| Crystal | Theory | r2SCAN valence-band split-off energy [eV] | r2SCAN spin splitting at the valence band maximum [meV] | r2SCAN spin splitting at the conduction band minimum [meV] | Valley splitting Δv of the valence band edge at the r²SCAN level [meV] |
|---|---|---|---|---|---|
| half-Heusler ScRhTe | r2SCAN with spin-orbit coupling | 0.243 | 0.000 | 0.000 | 0.000 |